With r2SCAN+rVV10, we obtain for Cr1 Li1 Te2 in R$\bar{3}$m, #166 a unit cell volume (hexagonal axes, Z = 3) of 280.4 Å³ and a volume per atom of 23.37 Å³.
Calculations on Al6 Si2 Zn1 in C2/m, #12 with r2SCAN+rVV10 yield a unit cell volume of 272.7 Å³ and a number of formula units Z of 2.
Calculations on barium stannate in R$\bar{3}$, #148 with SevenNet-l3i5+D3(BJ) (machine-learned potential) yield a unit cell volume (hexagonal axes) of 495.2 Å³ and a number of formula units Z of 6.
With PBEsol, we obtain for Co2InB2 in Cmmm a cell volume V (10 atoms) of 100.5 Å³.
Calculations on BaSr4O5 in C2/m with rigid-ion Morse (force field) yield a unit cell volume (20 atoms) of 354.7 Å³ and a volume per atom of 17.74 Å³.
With r2SCAN+rVV10, we obtain for Ag1 Al1 Mg2 S4 in Pmn2$_1$, #31 a volume of the conventional unit cell (16 atoms) of 349.0 Å³.
With r2SCAN, we obtain for Cd2 Cs3 O4 Rb1 in P2$_1$, #4 a unit cell volume of 465.0 Å³, a number of atoms in the cell of 20 and a volume per atom of 23.25 Å³.
Calculations on Os1 Sc2 in I4/mcm, #140 with r2SCAN yield a cell volume (12 atoms) of 240.0 Å³ and a volume per atom of 20.00 Å³.
With vdW-DF-cx, we obtain for Co1 F4 Mg1 in Cmmm, #65 a unit cell volume of 139.3 Å³ and a number of formula units Z of 2.
With r2SCAN+rVV10, we obtain for In8 P7 Sb1 in F$\bar{4}$3m, #216 a unit cell volume of 1699 Å³ and a number of formula units Z of 4.
Calculations on Cr1 F5 Ti1 in C2/c, #15 with r2SCAN yield a unit cell volume of 386.7 Å³ and a number of formula units Z of 4.
Calculations on B1 Fe3 Pt1 in Pm$\bar{3}$m, #221 with r2SCAN yield a unit cell volume (Z = 1) of 59.55 Å³.
Calculations on B3 Co4 Fe3 Y2 in P6/mmm, #191 with PBE yield a volume of the conventional unit cell of 283.2 Å³ and a number of atoms in the cell of 24.
With PBEsol, we obtain for Al1 B1 Ga1 Sb3 in Imm2, #44 a unit-cell volume of 298.7 Å³, a number of formula units Z of 2 and a volume per atom of 24.89 Å³.
Calculations on S8 Sc1 Ta4 in P6$_3$/mmc, #194 with r2SCAN yield a volume of the conventional unit cell of 498.4 Å³, a number of atoms in the cell of 26 and a volume per atom of 19.17 Å³.
Calculations on Al1 C1 Ca1 in R$\bar{3}$m, #166 with r2SCAN+rVV10 yield a cell volume V (hexagonal axes, Z = 6) of 301.1 Å³.